r²SCAN gives TaNbW<sub>4</sub>Mo<sub>2</sub> (#115) a K<sub>0</sub> of 276 GPa.